{"compound": "Ti2MoAl", "space_group": "Fm-3m", "method": "r2SCAN", "volume of the conventional unit cell [Å³]": 254.1, "number of formula units Z": 4}
{"compound": "Ga6PAs5", "space_group": "P3m1", "method": "r2SCAN", "volume of the conventional unit cell (12 atoms) [Å³]": 267.8}